DFT results

crystal; functional; remark; mean Born charge (Al) [e]; mean Born charge (N) [e]; mean Born charge (O) [e]; mean Born charge (Si) [e]
amorphous silicon aluminum oxynitride (Si₀.₉₄Al₀.₀₆O₁.₆₀₉N₀.₂₄); r²SCAN+rVV10; a learned potential made the glass; 2.66; -1.94; -1.68; 3.20